wurtzite GeC [P63mc, No. 186] (-0.75% biaxial strain in the (0001) plane) was studied in DFT (PBEsol), where its static dielectric constant equals 10.9.

Ca6MnO8 [Fm-3m] (at 300 K) was studied in r2SCAN+U, where its median free path (heat carriers) equals 45 nm, its median speed (heat carriers) equals 4.3 km/s and its median lifetime (heat carriers) equals 11 ps.

Within evGW0@r2SCAN, a neutral Br-on-Cl antisite in SrClBr [P4/nmm] (24-atom cell) is found to have a calculated widest gap near the Fermi level of 6.474 eV and a calculated gap between filled and empty levels of 6.474 eV.

MgCd2Hg2Se5 [I-4m2, No. 119] (-1.2% uniaxial strain along [110]) was studied in HISS, where its calculated band gap equals 1.28 eV.

In4Ga3As6Sb [R3m, No. 160] was studied in LC-ωPBE, where its calculated widest gap near the Fermi level equals 4.155 eV and its calculated gap between filled and empty levels equals 4.155 eV.

FeAsP [P21/c] was studied in r2SCAN + spin-orbit coupling (remark: The undoped crystal's own electrons and holes change the coefficient by 10 μV/K or more up to 10¹⁹ per cm³ at 600 K and up to 10²⁰ at 900 K, and the second set's often at heavier doping and lower temperature too. Those values, of which some even have their sign reversed, hang on the gap, and on giving electrons and holes the same relaxation time. r2SCAN usually makes a gap too narrow), where its undoped Seebeck coefficient (best conducting, 300 K) equals -231 μV/K, its undoped Seebeck coefficient (best conducting, 600 K) equals -226 μV/K, its undoped Seebeck coefficient (best conducting, 900 K) equals -219 μV/K, its undoped Seebeck coefficient (second, 300 K) equals -573 μV/K, its undoped Seebeck coefficient (second, 600 K) equals -386 μV/K and its undoped Seebeck coefficient (second, 900 K) equals -292 μV/K.

Within r2SCAN meta-GGA, Au5In4 [C2/m] is found to have a states at Fermi level with spin-orbit coupling of 0.28 per eV per atom.

Na_Ca in tuite (Ca3(PO4)2) (site 6c at 0 0 0.2) was studied in r2SCAN with HSE06 band edges (remark: further charges may be stable), where its zero phonon line (electron capture at charge 0) equals 6.15 eV, its relaxation energy (electron capture at charge 0) equals 1.56 eV, its mean phonon energy (electron capture at charge 0) equals 77 meV, its lower bound on the Huang Rhys factor (electron capture at charge 0) equals 20.2, its classical barrier to nonradiative capture (electron capture at charge 0) equals 3.39 eV and its emission peak if radiative (electron capture at charge 0) equals 4.59 eV.